monoclinic InAu in P2_1/m, #11 by DFT-HSE06 => cell volume 170.2 Å³, number of formula units Z 4
trigonal Al2Pt2CaMg in P-3m1, #164 by DFT-PBEsol => volume of the unit cell 111.3 Å³, number of formula units Z 1
tetragonal Sn2AgLaMg in I-4m2, #119 by DFT-r2SCAN => unit-cell volume 255.3 Å³, number of atoms in the cell 10, volume per atom 25.53 Å³
orthorhombic GeSiO4 in Cmmm, #65 by SevenNet-0+D3(BJ) (machine-learned potential) => volume of the unit cell 104.6 Å³, number of formula units Z 2
tetragonal Pd9Mn in P4/m, #83 by DFT-r2SCAN => volume of the unit cell (10 atoms) 149.4 Å³
K2SrP4O12 in I-4 by DFT-PBE => volume of the unit cell (38 atoms) 599.6 Å³, volume per atom 15.78 Å³
NbMnNi in Amm2 by DFT-r2SCAN => conventional cell volume (24 atoms) 325.9 Å³
orthorhombic Mn5Ge2P in Cmcm, #63 by DFT-r2SCAN => unit cell volume (Z = 4) 427.8 Å³
rhombohedral ZnCd2MgSe4 in R3m, #160 by DFT-r2SCAN => volume of the unit cell (hexagonal axes) 639.3 Å³, number of formula units Z 3, volume per atom 26.64 Å³
monoclinic FeNiTlF6 in C2/c, #15 by PBE+U => unit cell volume (Z = 4) 569.9 Å³
GeTcO4 in Pmn21 by DFT-HSE06 => cell volume V (Z = 2) 121.4 Å³
pyrochlore Mn2Sb2O7 by DFT-r2SCAN => unit cell volume 1050 Å³, number of formula units Z 8
monoclinic PbSnGe3Si3 in Pm, #6 by DFT-r2SCAN => unit cell volume (8 atoms) 199.5 Å³
triclinic ReOF5 in P-1, #2 by r2SCAN+rVV10 => unit cell volume (14 atoms) 185.6 Å³
Pb2ZrGeO6 in Pmm2 by PBE+D3(BJ) => volume of the conventional unit cell 137.6 Å³, number of atoms in the cell 10
rhombohedral CdSe in R-3m, #166 by rVV10 => volume of the conventional unit cell (hexagonal axes, Z = 6) 359.3 Å³
orthorhombic CuSbSF2 in Cmcm, #63 by DFT-r2SCAN => cell volume 342.1 Å³, number of formula units Z 4
monoclinic OsSr2O5 in C2/c, #15 by DFT-r2SCAN => unit cell volume 516.8 Å³, number of formula units Z 4
rhombohedral VNb2TaN4 in R3m, #160 by PET-OMat-S (machine-learned potential) => unit-cell volume (hexagonal axes, Z = 3) 253.5 Å³, volume per atom 10.56 Å³
tetragonal Mn9Zn3O16 in P-4m2, #115 by r2SCAN+rVV10 => cell volume V 300.4 Å³, number of formula units Z 1
La2ScNb in Pmm2 by DFT (LDA) => unit cell volume (4 atoms) 98.13 Å³
BiFeO3 in R3c by SevenNet-l3i5 (machine-learned potential) => unit cell volume (hexagonal axes, 30 atoms) 388.2 Å³, volume per atom 12.94 Å³
orthorhombic Ga4FeLa in Cmcm, #63 by DFT-r2SCAN => unit cell volume 451.2 Å³, number of formula units Z 4
BaMg2AuZn in I4mm by DFT-r2SCAN => unit cell volume 255.1 Å³, number of atoms in the cell 10